- CrCoAl in I4mm: MACE-MPA-0 (machine-learned potential) (remark: doubtful: it relaxed to a cell whose proportions differ from the given one's by over 8%) E_form -0.18 eV per atom
- C5H5NICl in P21/m: r2SCAN+rVV10 E_form -0.10 eV per atom
- CaCrO4 in I41/amd, (100) surface, ending in O over CaCrO2: r²SCAN surface energy per unit area 0.37 J/m2
- AuCo2Zr6 in Immm: r²SCAN DOS at the Fermi level (SOC included) 0.86 per eV per atom
- melt-quenched amorphous Si0.75Al0.25O0.73N0.76: r2SCAN+rVV10 (remark: a learned potential made the glass; this method failed its lab check; its conductivities tend to be low) κ_AF(300 K) 1.22 W/mK, 300 K thermal diffusivity 0.593 mm²/s
- MnO16P4Sb3 in Pm: HSE calculated bandgap E_g for a single spin orientation 3.26 eV
- hexagonal ZrO in P-62m, at 300 K: r²SCAN (remark: metallic, and in good metals electrons carry most of the heat; the lattice part leaves out scattering by electrons, so may be too high) phononic part of the thermal conductivity 36 W/mK, lattice thermal conductivity κ_l in the absence of isotopic disorder 41 W/mK, lattice thermal conductivity at a grain size of 100 nm 19 W/mK, thermal diffusivity of the lattice 14 mm²/s, ρc_v 2.58 MJ/(m³ K), mode-heat-capacity-weighted average anharmonic linewidth as a percentage of frequency 0.39
- AlBaSr in I4mm: r²SCAN hyperbolic bandwidth 0.00 eV, average interband dielectric loss factor ε″ over the 800–2500 nm band 29